{"compound": "SrPdPtAs2", "space_group": "I-4m2, no. 119", "method": "r2SCAN+rVV10", "unit cell volume (10 atoms) [Å³]": 198.5}
{"compound": "PdAuNiSn2", "space_group": "P3m1, no. 156", "method": "MACE-MPA-0 (machine-learned potential)", "cell volume [Å³]": 187.1, "number of formula units Z": 2, "volume per atom [Å³]": 18.71}
{"compound": "AlInP2", "space_group": "P-4m2", "method": "PET-OMat-S (machine-learned potential)", "cell volume [Å³]": 93.73, "number of formula units Z": 1}
{"compound": "tin sesquioxide", "space_group": "P2_1/c, no. 14", "method": "DFT-HSE06", "conventional cell volume [Å³]": 306.8, "number of atoms in the cell": 20, "volume per atom [Å³]": 15.34}
{"compound": "SrLa3Ag4", "space_group": "P4/mmm, no. 123", "method": "DFT-r2SCAN", "volume of the conventional unit cell (Z = 1) [Å³]": 224.7}
{"compound": "Sn3SiS4Se4", "space_group": "P-3m1, no. 164", "method": "r2SCAN+D3(BJ)", "unit cell volume [Å³]": 279.7, "number of atoms in the cell": 12}
{"compound": "ScSi2TaO8", "space_group": "I-4", "method": "PET-OMAD-S (machine-learned potential)", "unit cell volume [Å³]": 224.1, "number of formula units Z": 2}
{"compound": "half-Heusler MgPtSb", "space_group": "F-43m", "method": "DFT-r2SCAN", "cell volume (12 atoms) [Å³]": 248.9, "volume per atom [Å³]": 20.74}
{"compound": "IrGeAs", "space_group": "Pmn2_1, no. 31", "method": "DFT-r2SCAN", "volume of the unit cell (6 atoms) [Å³]": 102.4}
{"compound": "BaIrGe3", "space_group": "I4mm", "method": "DFT-r2SCAN", "conventional cell volume (Z = 2) [Å³]": 213.2}
{"compound": "AgAsS2", "space_group": "R-3", "method": "r2SCAN+rVV10", "unit cell volume (hexagonal axes) [Å³]": 1531, "number of atoms in the cell": 72, "volume per atom [Å³]": 21.26}
{"compound": "Ta2WC3", "space_group": "I4/mmm, no. 139", "method": "DFT-PBE", "volume of the unit cell (12 atoms) [Å³]": 131.6}
{"compound": "Ti3TaC4", "space_group": "Cmmm", "method": "DFT-r2SCAN", "cell volume V (16 atoms) [Å³]": 166.4}
{"compound": "Bi4Rh4O13", "space_group": "F-43m, no. 216", "method": "DFT-r2SCAN", "volume of the conventional unit cell [Å³]": 1050, "number of atoms in the cell": 84}
{"compound": "zinc oxide", "space_group": "F-43m, no. 216", "method": "RPBE", "unit cell volume (Z = 4) [Å³]": 102.2}
{"compound": "aluminum tetraoxycarbide", "space_group": "I-4, no. 82", "method": "SevenNet-l3i5+D3(BJ) (machine-learned potential)", "volume of the unit cell [Å³]": 212.7, "number of formula units Z": 2, "volume per atom [Å³]": 11.82}
{"compound": "BaCa(CO3)2", "space_group": "P21/m", "method": "DFT-r2SCAN", "volume of the conventional unit cell (20 atoms) [Å³]": 266.8}
{"compound": "SrSe2", "space_group": "Pnnm", "method": "DFT-HSE06", "conventional cell volume [Å³]": 201.8, "number of formula units Z": 2}
{"compound": "MgLu2CoO6", "space_group": "R-3", "method": "DFT-r2SCAN", "volume of the unit cell (hexagonal axes) [Å³]": 314.4, "number of atoms in the cell": 30, "volume per atom [Å³]": 10.48}
{"compound": "NaErO2", "space_group": "R-3m, no. 166", "method": "DFT-r2SCAN", "unit-cell volume (hexagonal axes, 12 atoms) [Å³]": 160.4}
{"compound": "MgHg4Te5", "space_group": "I-4m2", "method": "HSEsol", "volume of the unit cell (20 atoms) [Å³]": 675.2, "volume per atom [Å³]": 33.76}
{"compound": "Ga2AlAsSb2", "space_group": "F222, no. 22", "method": "MACE-MPA-0 (machine-learned potential)", "volume of the conventional unit cell (Z = 4) [Å³]": 538.3}
{"compound": "K3Co2F7", "space_group": "I4/mmm", "method": "r2SCAN+U", "unit cell volume [Å³]": 349.2, "number of atoms in the cell": 24}
{"compound": "Al4N2SbP", "space_group": "Pm", "method": "DFT-PBE", "unit-cell volume [Å³]": 132.0, "number of atoms in the cell": 8}
{"compound": "Ca2OS", "space_group": "R-3m", "method": "PET-OMat-S (machine-learned potential)", "unit cell volume (hexagonal axes, 12 atoms) [Å³]": 221.0, "volume per atom [Å³]": 18.41}
{"compound": "tetragonal germanium dioxide", "method": "PET-OMAD-S+D3(BJ) (machine-learned potential)", "conventional cell volume [Å³]": 55.80, "number of formula units Z": 2}
{"compound": "molybdenum phosphide", "space_group": "P-6m2, no. 187", "method": "DFT-PBE", "volume of the conventional unit cell [Å³]": 29.06, "number of atoms in the cell": 2, "volume per atom [Å³]": 14.53}
{"compound": "TaRhCu2", "space_group": "Pmmn", "method": "DFT-r2SCAN", "cell volume [Å³]": 109.5, "number of formula units Z": 2}
{"compound": "Nb6AlGa", "space_group": "Amm2, no. 38", "method": "DFT-r2SCAN", "volume of the conventional unit cell [Å³]": 276.6, "number of formula units Z": 2}
{"compound": "Mg30HgZnSe31", "space_group": "P4mm, no. 99", "method": "r2SCAN+rVV10", "conventional cell volume (63 atoms) [Å³]": 1291}
{"compound": "CdI2-type iron(II) bromide", "method": "rev-vdW-DF2", "unit cell volume (3 atoms) [Å³]": 72.64, "volume per atom [Å³]": 24.21}
{"compound": "thulium nickel borocarbide", "space_group": "I4/mmm, no. 139", "method": "HSE06+D3", "unit cell volume [Å³]": 121.1, "number of formula units Z": 2, "volume per atom [Å³]": 10.09}